compound, symmetry, system, functional, average isomer shift relative to CaSnO3 or SnO2 [mm/s]
CuTi3Sn2(PO4)6, P1, 119Sn Mössbauer spectrum, r2SCAN meta-GGA, 3.73
Sr2Ir3Sn5, Ibam, 119Sn Mössbauer spectrum, r2SCAN meta-GGA, 1.79
Sr2Au4Sn3Bi, P-4m2, 119Sn Mössbauer spectrum, r2SCAN meta-GGA, 2.02